DFT results

[PBE+U] HfTiV2O8 [P2, no. 3] (remark: another spin order may be lower): net magnetic moment = 2.00 μB/formula unit
[DFT-HSE06] Cs2ZnSiS4 [C2, no. 5]: net magnetic moment = 0.00 μB/formula unit
[DFT-r2SCAN] Nb3Mn8Al [P3m1, no. 156] (remark: doubtful; other calculations of this phase find no net moment): net magnetic moment = 8.56 μB/formula unit
[r2SCAN+rVV10] wurtzite-derived CdSnN2: net magnetic moment = 0.00 μB/formula unit
[r2SCAN+rVV10] CdSb2S4 [R-3m]: net magnetic moment = 0.00 μB/formula unit
[DFT-r2SCAN] PaGa3 [Pm-3m, no. 221]: net magnetic moment = 0.00 μB/formula unit
[DFT-PBE] V3Fe3Sn2 [P-6m2, no. 187] (remark: another spin order may be lower): net magnetic moment = 5.51 μB/formula unit
[r2SCAN+rVV10] MnCr2O4 [Fd-3m, no. 227]: net magnetic moment = 1.00 μB/formula unit